First-principles data

Within r²SCAN, TaRe3Be8 (space group P3m1, #156) is found to have a conventional cell volume (Z = 1) of 121.2 Å³.
LaYCr2O6 (space group R3, #146) was studied in PET-OMat-S (machine-learned potential), where its conventional cell volume (hexagonal axes) equals 359.3 Å³ and its number of atoms in the cell equals 30.
Within r²SCAN+rVV10, Ba3InN (space group C2/m) is found to have a conventional cell volume of 704.2 Å³ and a number of formula units Z of 4.
Within LDA, MoZr2C2N (space group P3m1, #156) is found to have a conventional cell volume (Z = 1) of 68.49 Å³ and a volume per atom of 11.41 Å³.
Within GGA-PBEsol, AuAg5Zn6 (space group Cmmm, #65) is found to have a conventional cell volume (24 atoms) of 364.2 Å³ and a volume per atom of 15.18 Å³.
Within r²SCAN+D3(BJ)-ATM, K4BeP2 (space group R-3m) is found to have a conventional cell volume (hexagonal axes) of 660.7 Å³, a number of formula units Z of 3 and a volume per atom of 31.46 Å³.
Within MACE-MPA-0 (machine-learned potential), GaAl3P3As (space group R3m, #160) is found to have a conventional cell volume (hexagonal axes, 24 atoms) of 512.5 Å³ and a volume per atom of 21.36 Å³.
La5As4Te (space group Immm, #71) was studied in r²SCAN+rVV10, where its conventional cell volume (20 atoms) equals 605.0 Å³ and its volume per atom equals 30.25 Å³.
Within rSCAN, In (space group Im-3m) is found to have a conventional cell volume of 53.02 Å³, a number of atoms in the cell of 2 and a volume per atom of 26.51 Å³.
CsRb3P2Br10 (space group Pmm2, #25) was studied in PET-MAD-S 1.6 (machine-learned potential), where its conventional cell volume equals 585.0 Å³ and its number of atoms in the cell equals 16.
Cu was studied in GFN1-xTB (tight binding), where its conventional cell volume (4 atoms) equals 55.91 Å³ and its volume per atom equals 13.98 Å³.
Within r²SCAN, TaSi5C6 (space group P3m1) is found to have a conventional cell volume of 131.8 Å³ and a number of atoms in the cell of 12.